First-principles data

r2SCAN gives CuP2O6 [C2/c] a calculated VBM–CBM gap of 2.16 eV.